DFT results

Crystal; Space group; Functional; Remark; Highest zone-center phonon [cm⁻¹]
ThZr2F12; C2/m; DFT (r2SCAN); without LO-TO splitting; 624
Ti₂Cu₄Ni₂B; I4/mmm, no. 139; DFT (r2SCAN); without LO-TO splitting; 606
C₃H₃P₇S₃; P-1, no. 2; rVV10; without LO-TO splitting; 3023
SrInGaF₆; P312, no. 149; DFT (r2SCAN); "has imaginary modes; without LO-TO splitting"; 503